{"compound": "orthorhombic CeBaRb2S4", "space_group": "Imma, No. 74", "method": "r2SCAN+rVV10", "formation energy relative to the convex hull [meV/atom]": 25, "cohesion energy [eV/atom]": 4.52, "crystal density [g cm⁻³]": 3.87}
{"compound": "rhombohedral Mn2Fe3NbP6O24", "space_group": "R3, No. 146", "method": "r2SCAN+U", "formation energy relative to the convex hull [meV/atom]": 7, "crystal density [g cm⁻³]": 3.46}
{"compound": "tetragonal CoMgSb", "space_group": "P4/nmm, No. 129", "method": "DFT (r2SCAN)", "log-log slope of magnetic moment versus volume": 2.17, "bulk modulus B [GPa]": 79.3}
{"compound": "trigonal ZnCaO2", "space_group": "P3121, No. 152", "system": "conduction electrons", "method": "HSE06 + spin-orbit coupling", "absolute Seebeck coefficient S(T = 300 K) at doping level N = 1e+18 cm⁻³ [μV K⁻¹]": -374, "absolute Seebeck coefficient S(T = 300 K) at doping level N = 1e+19 cm⁻³ [μV K⁻¹]": -187, "absolute Seebeck coefficient S(T = 300 K) at doping level N = 1e+20 cm⁻³ [μV K⁻¹]": -55}
{"compound": "tetragonal HfScN2", "space_group": "I41/amd, No. 141", "method": "DFT (r2SCAN)", "elastic shear modulus [GPa]": 190, "Young's modulus E [GPa]": 456}
{"compound": "tetragonal ZnAg2SbS4", "space_group": "I-4, No. 82", "method": "DFT (r2SCAN)", "shortest Zn–S distance [Å]": 2.34, "shortest Sb–S distance [Å]": 2.53, "shortest Ag–S distance [Å]": 2.55}
{"compound": "SrCaY2Se4", "space_group": "P2/m", "method": "r2SCAN+rVV10", "reflectivity for light of wavelength 450 nm [%]": 9, "reflectivity for light of wavelength 550 nm [%]": 5, "reflectivity for light of wavelength 633 nm [%]": 22, "reflectivity for light of wavelength 650 nm [%]": 29}
{"compound": "HfZr5C6", "space_group": "C2/m", "method": "DFT (r2SCAN)", "elastic tensor component C46 [GPa]": 8.1}
{"compound": "ZrTi6Pb4", "space_group": "R-3m", "method": "DFT (r2SCAN)", "zz component of the Zr electric-field-gradient tensor in its principal axis system [×10²¹ V/m²]": -6.72, "ηQ(Zr)": 0.03, "Zr NQCC (absolute value) [MHz]": 28.6, "highest-frequency Zr NQR line [MHz]": 8.58, "zz component of the Ti electric-field-gradient tensor in its principal axis system [×10²¹ V/m²]": -3.54, "ηQ(Ti)": 0.05}
{"compound": "rock-salt ThGe(1 0 0) surface", "method": "DFT (r2SCAN)", "surface energy σ [J/m^2]": 0.94}
{"compound": "tetragonal ReNaF6", "space_group": "P42/mcm, No. 132", "method": "Meep, on r2SCAN with the gap of HSE06", "wire-grid extinction ratio (ER) at λ = 193 nm [dB]": 10.0, "transmission of the wire grid at 193 nm [%]": 55}
{"compound": "BaTiAs2O8", "space_group": "P-3", "method": "HSE06+BSE", "median photon energy hν for optical transitions [eV]": 7.873}
{"compound": "ThAs", "space_group": "Pm-3m", "method": "DFT (r2SCAN)", "magnitude of the Th spin magnetic moment with spin-orbit coupling [μB]": 0.24, "total spin moment (SOC included) [μB per formula unit]": 0.50}
{"compound": "monoclinic MnPbBr2I2", "space_group": "C2/m, No. 12", "method": "r2SCAN+D3(BJ)", "ΔEf [eV/atom]": -1.17}
{"compound": "cubic ZrAg3S4", "space_group": "P-43m, No. 215", "method": "r2SCAN+rVV10", "elastic tensor component C11 [GPa]": 57.7, "elastic tensor component C12 [GPa]": 11.2, "elastic tensor component C44 [GPa]": 3.7}
{"compound": "orthorhombic V5CP2", "space_group": "Pbam, No. 55", "method": "DFT (r2SCAN)", "bandwidth of hyperbolic dispersion [eV]": 0.00, "average interband dielectric loss factor ε″ over the 800–2500 nm band": 53}
{"compound": "rhombohedral Ni8Mg3La", "space_group": "R3m, No. 160", "method": "DFT (r2SCAN)", "number of electrons in occupied 5d states per La atom": 3.1, "centroid of the occupied La 5d PDOS (EF = 0) [eV]": -2.67, "number of electrons in occupied 4f states per La atom": 0.3, "centroid of the occupied La 4f PDOS (EF = 0) [eV]": -1.72, "number of electrons in occupied 3d states per Ni atom": 8.9, "centroid of the occupied Ni 3d PDOS (EF = 0) [eV]": -1.77}
{"compound": "monoclinic SnAs2O7", "space_group": "P21/c, No. 14", "method": "DFT (r2SCAN)", "electron effective mass along b [m_e]": 0.48, "electron effective mass perpendicular to that direction [m_e]": 0.49}
{"compound": "ZrHfO4", "space_group": "Pc, No. 7", "system": "Al–Sr complex (AlHf–SrHf), ordered alloy", "method": "hybrid DFT (HSE06)", "remark": "the host may rearrange around Al_Hf–Sr_Hf(0)", "pair binding energy for neutral defects (energy released on pairing) [eV]": 1.22}
{"compound": "tetragonal Fe4CrTa5", "space_group": "P4/mmm, No. 123", "method": "DFT (r2SCAN)", "elastic shear modulus [GPa]": 88.8, "Young's modulus E [GPa]": 234, "Poisson coefficient": 0.32, "crystal density [g cm⁻³]": 13.6, "bulk modulus B [GPa]": 214, "universal elastic anisotropy index": 0.11}
{"compound": "Sr2LaNbN4", "space_group": "Pmn21", "method": "DFT (r2SCAN)", "elastic tensor component C44 [GPa]": 47.3, "elastic tensor component C55 [GPa]": 43.1, "elastic tensor component C66 [GPa]": 0.8}
{"compound": "alpha-CuN2O6", "method": "DFT (r2SCAN)", "average net Bader charge per Cu atom [e]": 1.28, "average net Bader charge per N atom [e]": 0.90, "average net Bader charge per O atom [e]": -0.51}
{"compound": "hexagonal Sc2AsTe", "space_group": "P63/mmc, No. 194", "system": "-3% biaxial strain parallel to (0001)", "method": "DFT (PBEsol)", "remark": "without LO-TO splitting", "maximum zone-center phonon frequency (no LO-TO splitting) [cm⁻¹]": 280}
{"compound": "monoclinic Al2InAu8", "space_group": "C2/m, No. 12", "method": "DFT (r2SCAN)", "average net Bader charge per Au atom [e]": -0.60, "average net Bader charge per In atom [e]": 0.86, "average net Bader charge per Al atom [e]": 1.98}
{"compound": "hexagonal Ni3Hf4", "space_group": "P6/mmm, No. 191", "method": "DFT (r2SCAN)", "crystal density [g cm⁻³]": 13.01, "⟨dNN⟩ [Å]": 2.634, "lattice constant a [Å]": 4.998, "lattice constant c [Å]": 5.252, "average distance from the Hf site to its first coordination shell [Å]": 2.997}
{"compound": "BaLaCuTeSe2", "space_group": "Cmcm", "system": "holes", "method": "r2SCAN + spin-orbit coupling", "remark": "The undoped crystal's own electrons and holes change the coefficient by 10 μV/K or more up to 10¹⁸ per cm³ at 900 K, and the second set's often at heavier doping and lower temperature too. Those values hang on the gap, and on giving electrons and holes the same relaxation time. r2SCAN usually makes a gap too narrow. HSE06 gives these bands a gap of 1.56 eV", "absolute Seebeck coefficient S(T = 600 K) at doping level N = 1e+18 cm⁻³ [μV K⁻¹]": 596, "absolute Seebeck coefficient S(T = 600 K) at doping level N = 1e+19 cm⁻³ [μV K⁻¹]": 399, "absolute Seebeck coefficient S(T = 600 K) at doping level N = 1e+20 cm⁻³ [μV K⁻¹]": 214, "absolute Seebeck coefficient S(T = 600 K) at doping level N = 1e+21 cm⁻³ [μV K⁻¹]": 78}
{"compound": "tetragonal B2PAs", "space_group": "I-42d, No. 122", "system": "(100) biaxial strain, ε∥ = +1.6%, ε⊥ = 0", "method": "PBE0-1/3", "computed smallest direct gap [eV]": 3.240}
{"compound": "tetragonal BiBa7Sb2O2", "space_group": "I4/mmm, No. 139", "system": "neutral vacant O site (VO), 24 atoms per supercell, pure elements as reference", "method": "optPBE-vdW", "remark": "doubtful: it includes the strain energy of another functional's geometry", "defect formation enthalpy ΔHf [eV]": 6.76}
{"compound": "monoclinic Pb2CoI6", "space_group": "C2/m, No. 12", "method": "r2SCAN+rVV10", "wavenumber of the lowest-lying optical phonon at the Brillouin zone centre (negative if imaginary) [cm⁻¹]": 12.95}
{"compound": "orthorhombic Ga6Ca5O14", "space_group": "Cmc21, No. 36", "system": "Cl on the O site (ClO), 8b (0.16 0.15 0.91), allowed μi giving the lowest defect E_form", "method": "r2SCAN with HSE06 band edges", "E_f(q = +1, EF = E_VBM) [eV]": -2.25, "E_f(q = -1, EF = E_VBM) [eV]": 6.63}
{"compound": "trigonal KGdSe2O8", "space_group": "P-3m1, No. 164", "method": "DFT (r2SCAN)", "shortest Se–O distance [Å]": 1.61, "shortest Gd–O distance [Å]": 2.27, "shortest K–O distance [Å]": 2.92}
{"compound": "trigonal TlSiS3", "space_group": "P-31m, No. 162", "system": "+1% biaxial strain parallel to (0001)", "method": "vdW-DF3-opt1", "elastic strain energy [meV/atom]": 1.507, "average in-plane stress (tensile positive) [GPa]": 1.156}